{"compound": "Tl3MnNp2Te6", "space_group": "C2/m", "method": "r2SCAN+rVV10", "D(E_F) with spin-orbit interaction [per eV per atom]": 0.37}
{"compound": "Y3ZnC", "space_group": "Pnma", "method": "r²SCAN", "Y-4d N(E_F) per eV per Y atom": 0.93, "Zn-3d N(E_F) per eV per Zn atom": 0.010, "C-2p N(E_F) per eV per C atom": 0.21}
{"compound": "3C-SiC", "system": "migration of the palladium interstitial, neutral charge state", "method": "RPA+ on HSE06's orbitals", "remark": "this method missed its lab check", "ΔE_m for three-dimensional migration [eV]": 1.96}
{"compound": "BaPdPtGa2", "space_group": "P4/nmm", "method": "r²SCAN", "plasma energy [eV]": 4.49, "r.m.s. Fermi speed [×10⁵ m/s]": 5.48, "product of resistivity and mean free path [×10⁻¹⁶ Ω m²]": 14.1, "ω_p,min [eV]": 2.62, "maximum plasma energy ħω_p [eV]": 5.17, "ρλ along the most favorable axis [×10⁻¹⁶ Ω m²]": 10.4}
{"compound": "PtSiS", "space_group": "P213", "method": "r²SCAN", "bulk/shear modulus ratio": 1.72, "P-wave velocity V_P [km s⁻¹]": 5.71, "shear sound velocity [km s⁻¹]": 3.27, "mean sound velocity v_m [km s⁻¹]": 3.63, "Debye temp. [K]": 426, "κ_L,min [W m-1 K-1]": 1.1}
{"compound": "zircon-type ZrSiO4", "space_group": "I41/amd", "system": "migration of the zinc interstitial, 2+ charge state", "method": "r²SCAN", "E_mig along [0 0 1] [eV]": 0.03, "upper bound on the 3D migration barrier [eV]": 2.10}
{"compound": "ZrMo2SnSe8", "space_group": "P2/m", "system": "under an applied pressure of 2 GPa", "method": "GFN1-xTB (tight binding)", "volume [Å^3/atom]": 20.0}
{"compound": "NaNi2NpO6", "space_group": "R3", "method": "r2SCAN+U", "ΔH_f [eV atom⁻¹]": -2.00}
{"compound": "hexagonal ZrB2 (10-11) grown on monoclinic HfO2 (11-1)", "method": "r2SCAN+rVV10", "shortest interatomic distance across the interface [Å]": 1.47, "interface dipole [eV]": -0.0573}
{"compound": "PbSe2", "space_group": "Pa-3", "method": "HSE06+SOC", "intrinsic S at room temperature [μV K⁻¹]": -134, "intrinsic S at 600 K [μV K⁻¹]": 19, "intrinsic S at 900 K [μV K⁻¹]": 128}
{"compound": "TaVCo6", "space_group": "Cmmm", "method": "GGA-PBEsol", "frequency of the lowest Γ-point optical mode (negative values denote imaginary frequencies) [cm^-1]": 106.0}
{"compound": "Ac2O3", "space_group": "P-3m1", "system": "under an applied pressure of 12 GPa", "method": "HSE", "relative change in volume ΔV/V_0 [%]": -9.377}